formula  symmetry  system  method  remark  result
TbPdAl  Pnma  -  r²SCAN  -  field gradient Vzz (Pd) 14.9 ×10²¹ V/m²; field gradient's asymmetry (Pd) 0.33; quadrupole coupling size (Pd) 238 MHz; highest NQR line (Pd) 69.9 MHz; field gradient Vzz (Al) -1.18 ×10²¹ V/m²; field gradient's asymmetry (Al) 0.52
Ag₂ReCl₆ (silver hexachlororhenate)  Fm-3m, #225  -  GW (G₀W₀@r²SCAN)  -  theoretical band gap 1.96 eV
Rh₁₂CoMn₃  P4/mmm, #123  -  r²SCAN  -  states at the Fermi level per eV per atom of its element (Mn 3d) 0.52; states at the Fermi level per eV per atom of its element (Co 3d) 0.93; states at the Fermi level per eV per atom of its element (Rh 4d) 1.01
quartz (silica)  P3₂21, #154  Al–Mg complex (Al_Si–Mg_Si)  HSE  Al_Si–Mg_Si(-3) may not be converged  binding energy (positive if they attract) (Al_Si(-1) + Mg_Si(-2) → Al_Si–Mg_Si(-3)) -2.19 eV
NiCdRbCsF₆  F-43m, #216  antiferromagnetic order between adjacent (111) planes  AM05  -  theoretical band gap 1.10 eV
Pt₁₄VNb  P4/mmm, #123  -  r²SCAN  -  states at Fermi level with spin-orbit coupling 0.97 per eV per atom; cohesive energy with spin-orbit coupling 5.52 eV/atom
AuMgBa₂  Amm2, #38  -  r²SCAN  -  permittivity at 633 nm (ε1) -7.8; permittivity at 633 nm (ε2) 6.2
ZnCoCa₂O₂S₂  P3m1, #156  -  CHGNet 0.3.0 (machine-learned potential)  -  shear modulus (Hill average) 16.92 GPa; Young's modulus (Hill average) 46.16 GPa; elastic constant C11 83.01 GPa; elastic constant C12 47.23 GPa; elastic constant C13 44.69 GPa; elastic constant C33 71.60 GPa
AlCr₆Si  Pm-3, #200  -  r²SCAN  -  mean Bader basin volume (Cr) 12.3 Å³; mean Bader basin volume (Al) 9.6 Å³; mean Bader basin volume (Si) 15.7 Å³
Bi4AlGa3O12  P2  -  SevenNet-0 (machine-learned potential)  -  formation energy -1.72 eV/atom
MnCr₄  I4/m, #87  -  r²SCAN  -  density 6.50 g/cm³
Ce₃Ba₂S₈  C2/m, #12  -  r²SCAN+rVV10  -  energy above hull 101 meV/atom; cohesive energy 5.36 eV/atom; density 3.92 g/cm³
Ta₂EuBa₃O₉  P-3m1, #164  -  r²SCAN  -  magnetisation 0.36 T; spin polarisation at Fermi level 95 %
SrMg2Lu  P4/mmm  -  GGA-PBEsol  -  density of states within about 0.2 eV of the Fermi level 1.073 states/eV per atom; shear modulus (Hill average) 14.70 GPa; Young's modulus (Hill average) 38.02 GPa; elastic constant C11 36.73 GPa; elastic constant C12 29.49 GPa; elastic constant C13 25.85 GPa
Sn₃TiS₇Te  P3m1, #156  -  vdW-DF3-opt2  -  density of states within about 0.4 eV of the Fermi level 0.328 states/eV per atom
Li₂Fe₂O₉P₂F  P1, #1  -  r²SCAN+U  -  energy above hull 56 meV/atom; density 3.41 g/cm³